First-principles data

We ran r²SCAN+rVV10 on Cd₂ZnTeO₆ [P1̄] and found that its crystal density is 6.70 g/cc, its energy above the lowest-energy combination of other phases is 41 meV/atom and its cohesive energy is 3.78 eV atom⁻¹.

We ran r²SCAN on NbVO5 [P4/nmm] and found that its crystal density is 3.96 g/cc, its energy above the lowest-energy combination of other phases is 8 meV/atom and its cohesive energy is 6.33 eV atom⁻¹.

We ran r²SCAN+rVV10 on Na2MgSiS4 [C2] and found that its crystal density is 2.16 g/cc, its energy above the lowest-energy combination of other phases is 31 meV/atom and its cohesive energy is 3.94 eV atom⁻¹.

As measured, unstrained Li3Sb (β, Fm-3m) has a band gap of 1.25 eV. When Li3Sb [Fm-3m] (+3.6% shear strain between [001] and [110]) is calculated with GGA-PBEsol, the calculated bandgap energy is 0.61 eV.

When Ca4FeO5 [R-3m] is calculated with r²SCAN+U, the crystal density is 3.80 g/cc and the energy above the lowest-energy combination of other phases is 27 meV/atom.

When Ti₂NbB₆ [R3̄m] is calculated with r²SCAN, the D(E) averaged from about 0.4 eV below to about 0.4 eV above EF is 0.223 states/eV per atom.

We ran r²SCAN on Cs₃PtO₃I [P6₃/m] and found that its magnetic moment is 0.00 μB per atom.

When Fe2W3O12 [Pm] is calculated with r²SCAN+U, the cell volume per atom is 20.1 Å^3/atom.

When HfWNb₂N₄ [P6̄m2] is calculated with GGA-PBEsol (remark: without LO-TO splitting), the top zone-centre optical mode is 653 cm⁻¹.

We ran HSE on B₂H₆ [P2₁/c] and found that its calculated bandgap energy is 6.84 eV.

We ran HSE on ordered Mg₀.₅Zn₀.₅Te [P4̄m2] ((001) biaxial strain, ε = -1.5%) and found that its calculated direct band gap is 2.530 eV.

We ran r²SCAN on Li₂EuSiSe₄ [I4̄2m] and found that its crystal density is 4.55 g/cc and its cohesive energy is 3.88 eV atom⁻¹.